DFT results

rhombohedral potassium zinc phosphide (KZn4P3) in R-3m, C-on-P substitution (C_P), Wyckoff site 3b, x = 0, y = 0, z = 0.5, growth conditions minimizing the defect formation energy
functional: r2SCAN with HSE06 band edges
defect formation energy at the valence band maximum (q = 0): 2.60 eV
defect formation energy at the valence band maximum (q = -1): 2.61 eV

tetragonal intermetallic BeOsPb in I4mm
functional: r²SCAN
lowest zone-centre optic mode frequency (negative when imaginary): 61.80 cm^-1

cubic bismuth pyrostannate, ε_[110] = +1%, uniaxial
functional: PET-MAD-S 1.6+D3(BJ) (machine-learned potential)
average volume per atom: 14 Å³ per atom

SrCaTe2 in R-3m
functional: optB88-vdW
relative energy vs. the P4/mmm polymorph: -14.93 meV atom⁻¹

monoclinic intermetallic BaMg9Pd3 in C2/m
functional: r²SCAN
ΔHf: -0.3 eV atom⁻¹

rhombohedral cesium rubidium cadmium phosphide (Cs2Rb2CdP2) in R-3m
functional: r2SCAN+rVV10
minimum cadmium–phosphorus bond distance d_min: 2.39 Å
minimum rubidium–phosphorus bond distance d_min: 3.31 Å
minimum cesium–phosphorus bond distance d_min: 3.65 Å

hexagonal Mg3BO3F3 in P63/m, Si-on-B substitution (Si_B)
functional: r2SCAN with HSE06 band edges
number of unpaired electrons in the +1 charge state: 0.00
number of unpaired electrons in the 0 charge state: 1
number of unpaired electrons in the -1 charge state: 0.00

tetragonal Ga2In2AuAg3Te8 in P-4
functional: HSE06
theoretical energy gap: 0.9 eV

monoclinic TiSi2O6 in C2/c, Cl-on-O substitution (Cl_O), 8f lattice site located at 0.14, 0.24, 0.22
functional: HSE06
remark: further charges may be stable
E(+1/0) - E_VBM: 3.72 eV
E_CBM - E(+1/0): 1.49 eV

Ruddlesden–Popper Ti3La2Li2O10
functional: r²SCAN
Fröhlich coupling constant α for holes: 5.87
mean energy of the longitudinal polar phonons: 72 meV

SrMgGe2O6 in C2/c, at 600 K
functional: r²SCAN
ω at 50% κph accumulation (100 nm grains): 72 cm^-1
ω at 90% κph accumulation (100 nm grains): 299 cm^-1

orthorhombic As2O5(101) covered by cubic Au(111)
functional: r2SCAN+rVV10
remark: this method failed a lab check: work of separation
work per unit area to separate the interface into two free surfaces: 0.725 J m-2